Formula, Space group, Method, Result
Sm2TiO5, Pnma, hybrid DFT (HSE06), unit cell volume 454.1 Å³; number of formula units Z 4; volume per atom 14.19 Å³
LiTa(BO3)2, R-3, DFT (r2SCAN), "unit cell volume (hexagonal axes, Z = 3) 295.2 Å³"
TiTaMoO6, P-31m, r²SCAN+U, unit cell volume 199.8 Å³; number of atoms in the cell 18
MgBePb2P4, I-4, DFT (PBEsol), unit cell volume (Z = 2) 370.9 Å³
GeBiSbS4, I-4m2, rSCAN, unit cell volume 331.9 Å³; number of formula units Z 2
boron phosphide, P6_3/mmc, r²SCAN+rVV10, unit cell volume 70.47 Å³; number of formula units Z 2; volume per atom 17.62 Å³
In5AlAs6, Pm, PET-MAD-S 1.6 (machine-learned potential), unit cell volume (12 atoms) 328.8 Å³
γ-titanium aluminide, P4/mmm, revTPSS, unit cell volume 31.78 Å³; number of formula units Z 1; volume per atom 15.89 Å³
BaMgOS, Cmcm, MACE-MPA-0 (machine-learned potential), unit cell volume 335.6 Å³; number of atoms in the cell 16; volume per atom 20.98 Å³
CaZnCdTeO6, R3, DFT (r2SCAN), unit cell volume (hexagonal axes) 371.2 Å³; number of formula units Z 3
Ca2ZnCoSi4O12, C2, PBE+U, unit cell volume 456.5 Å³; number of atoms in the cell 40; volume per atom 11.41 Å³
Ta2Nb4W, P-1, DFT (r2SCAN), unit cell volume 123.5 Å³; number of atoms in the cell 7